* monoclinic GaSe₂ [Pm]: r2SCAN+rVV10 E_form -0.5 eV per atom